Simulation summary

Formula; Space group; System; Theory; Remark; Result
AlMo₃Nb₃Sn; R3, No. 146; -; r²SCAN; -; "ε″ (interband, 0.5 eV) 107; ε″ (interband, 0.75 eV) 71; ε″ (interband, 1 eV) 58; ε″ (interband, 1.25 eV) 47; ε″ (interband, 1.5 eV) 33; ε″ (interband, 2 eV) 27"
BaLaN₃Zr; P2₁/m, No. 11; -; r2SCAN shifted to the HSE06 gap; -; "theoretical onset–gap separation (E_onset − E_gap) 0.21 eV; photon energy hν at the 10 per micron onset of direct absorption 2.50 eV; direct absorption coefficient at 589 nm 3.8 per μm; ideal PCE at 0.5 μm absorber thickness (direct transitions only) 21.6 %"
Cr6AlP; Pm-3; -; r²SCAN; -; mean atomic volume 11.8 A^3/atom
La₂MoN₄; P2₁/c, No. 14; -; r²SCAN; -; "N 2p electron count per atom (filled states) 3.9; centroid of the occupied N 2p PDOS (E_VBM = 0) -2.04 eV"
Ca₂Mg₃Y; P4/mmm, No. 123; -; PBEsol; -; enthalpy of formation -0.08 eV per atom
In₅O₈Sr; F4̄3m, No. 216; -; r²SCAN; -; mean atomic volume 14.8 A^3/atom
BaAg2ZnSb; Imm2; -; mBEEF; -; density of states within about 0.2 eV of the Fermi energy 0.290 states/eV per atom
CaIr₂NbZr; I4̄m2, No. 119; -; r²SCAN; -; interband ε_2 averaged over 800–2500 nm 27
La2CuCdAs2O2; P-4m2; -; r²SCAN; -; "V_zz at the La nucleus 8.73 ×10²¹ V/m²; La-site field-gradient asymmetry parameter 0.07; modulus of the lanthanum nuclear quadrupole coupling e²Qq/h 43.5 MHz; highest nuclear quadrupole resonance frequency of lanthanum 9.32 MHz; V_zz at the Cu nucleus 1.22 ×10²¹ V/m²; Cu-site field-gradient asymmetry parameter 0.00"
Au₂Si₅Sr₂Zn; Amm2, No. 38; uniaxial [100] strain of +0.5%; MACE-MPA-0 (machine-learned potential); without LO-TO splitting; maximum zone-center phonon frequency (no LO-TO splitting) 324 1/cm
β-tellurium trioxide; -; Hᵢ; r2SCAN with HSE06 band edges; -; "transition level ε(+/0) measured from the VBM 2.88 eV; donor ionization energy (+/0) 0.05 eV"
BaSm2CuO5; Pnma; -; r2SCAN+U; -; "O 2p electron count per atom (filled states) 5.0; centroid of the occupied O 2p PDOS (E_VBM = 0) -1.81 eV"
AgHg2AlS4; I-42m; Hg on Ag's site, in the growth that favours it most; r2SCAN with HSE06 band edges; -; midgap formation energy -0.35 eV
CdCu₂SSe₃Si; Cm, No. 8; V_{Se}, site at 0.64 0 0.22, multiplicity 2, Wyckoff letter a; r2SCAN with HSE06 band edges; -; "transition level ε(2+/0) measured from the VBM 0.30 eV; transition level ε(2+/0) measured down from the CBM 1.38 eV; acceptor ionization energy (0/-) 1.54 eV; transition level ε(0/-) measured down from the CBM 0.14 eV"
Li8TaNb7O24; R3; at 300 K; r²SCAN; -; "median phonon MFP for thermal transport 18 nm; median group velocity of heat-carrying phonons 3.6 km s⁻¹; median lifetime of heat-carrying phonons 5.6 ps"
BaBi₂O₄; C2/m, No. 12; -; r2SCAN+rVV10 and r2SCAN; -; "main Raman peak position 141 1/cm; area fraction of the most intense Raman line in per cent 27; Raman scattering efficiency S of the strongest mode 610 ×10⁻⁹ per cm per sr; sum of the scattering efficiencies of all Raman lines 2300 ×10⁻⁹ per cm per sr; orientationally averaged clamped-ion permittivity 4.69"
non-crystalline Hf₀.₆₈Nb₀.₁₇Si₀.₁₅O₂.₀₈; -; -; r2SCAN+rVV10; "a learned potential made the glass; this method failed its lab check; its conductivities tend to be low"; "Allen-Feldman thermal conductivity at 300 K 0.737 W/(m K); coefficient of thermal diffusivity at 300 K 0.313 mm²/s"
CMn₃Ti₃; Fd3̄m, No. 227; -; r²SCAN; -; "crystal density 5.63 g cm⁻³; cohesion energy 4.84 eV per atom; electronic density of states at the Fermi level N(E_F) 0.63 per eV per atom"
Mo₃Ti₄; Cm, No. 8; -; r²SCAN; -; "C11 246 GPa; C12 115 GPa; C13 118 GPa; C22 288 GPa; C23 109 GPa; C33 233 GPa"
ordered La₃SbTe₀.₅S₁.₅; C2/m, No. 12; -; r2SCAN+rVV10; -; "centroid of the occupied Sb 5p PDOS (E_F = 0) -2.26 eV; Te 5s electron count per atom (filled states) 1.6; centroid of the occupied Te 5s PDOS (E_F = 0) -11.96 eV; Te 5p electron count per atom (filled states) 4.4; centroid of the occupied Te 5p PDOS (E_F = 0) -3.67 eV; S 3p electron count per atom (filled states) 4.5"
MgSb₂Zr; P3̄m1, No. 164; -; r2SCAN+rVV10; -; N(E_F) including spin-orbit coupling 0.32 per eV per atom
Cu₂Te₃Zr; C2/m, No. 12; Mg_{Cu}, Wyck. 4i, x/a = 0.05, y/b = 0, z/c = 0.15; HSE06; -; "transition level ε(+/0) measured from the VBM 0.24 eV; donor ionization energy (+/0) 0.06 eV"
CrNbC2; Pmm2; -; MACE-MPA-0 (machine-learned potential); -; mean atomic volume 10.0 A^3/atom
Fe₂O₉RhSr₃; P4/mmm, No. 123; -; r2SCAN+U; -; "magnetization 0.66 T; electron spin polarisation at ε_F -16 %"
ordered Hf₀.₂₅Zr₀.₂₅Ti₀.₅NiGe; Pm, No. 6; -; r2SCAN+rVV10; -; enthalpy of formation -0.79 eV per atom
ordered ZnS₀.₇₅Te₀.₂₅; I4̄2m, No. 121; -; PBEsol+D3(BJ)+U; -; theoretical electronic band gap 1.93 eV
Bi₁₇O₃₃W₃; P1, No. 1; -; r2SCAN+U; -; "shear modulus G 25.8 GPa; Young's modulus of elasticity 65.5 GPa; Poisson ratio 0.27; crystal density 9.01 g cm⁻³; bulk modulus 43.5 GPa; universal anisotropy 0.97"
Ag₂La₂O₂SeTe; P4mm, No. 99; hole carriers; HSE06 + SOC; -; "peak τ-scaled power factor σS²/τ at 300 K 6.4 ×10¹⁰ W/(m K² s); peak τ-scaled power factor σS²/τ at 600 K 23 ×10¹⁰ W/(m K² s); peak τ-scaled power factor σS²/τ at 900 K 41 ×10¹⁰ W/(m K² s)"
Ho5SiS5; C2/m; -; r2SCAN, with independent particles; -; "k_film(365 nm) 0.79; 365 nm refractive index (RI) of the film 2.71"
C₁₃H₁₀F₂N₂O₃; P1̄, No. 2; -; HSE06; -; "theoretical minimum direct band gap 4.35 eV; theoretical electronic band gap E_g with SOC included 4.32 eV"
Ba2ZnSn; P21/m; (010) surface, 7.2 Å film; HSE06; -; VBM depth below vacuum 2.80 eV
wurtzite aluminum nitride; -; Mg_{Al}-C_{N} complex; PBE0; "C_N–Mg_Al(+4) can rearrange into a lower defect; C_N–Mg_Al(+4) may not be converged; C_N(+4) may not be converged"; binding energy E_b (isolated defects minus complex) for (C_{N}-Mg_{Al})⁴⁺ formed from C_{N}⁴⁺ + Mg_{Al}⁰ 2.99 eV